Simulation summary

formula	space group	method	remark	result
Co(SO4)2	C2/m	r²SCAN+U+rVV10	-	maximum phonon frequency 1344 cm⁻¹; maximum ωLO(Γ) 1344 cm⁻¹; average phonon frequency 517 cm⁻¹; ΘD from the first moment of the phonon DOS 991 K; largest frequency gap in the phonon band structure 215 cm⁻¹; vibrational zero-point energy 96.1 meV per atom
SrCu2Te2	P-3m1	r²SCAN+rVV10	-	average Bader charge of Sr 1.43 e; average Bader charge of Cu 0.22 e; average Bader charge of Te -0.93 e
tetragonal AgGdSe₂	I4₁md	r²SCAN+rVV10	-	me* in the ab plane 0.85 m_e; electron m* (∥ c) 0.55 m_e
amorphous Zr₀.₇₄La₀.₂Y₀.₀₆Ox	-	r²SCAN+rVV10	a learned potential made the glass	density 5.624 g/cm³; Young modulus 122.647 GPa; average cation coordination number 6.589; average bond length 2.220 Å; ΔE_form -3.710 eV per atom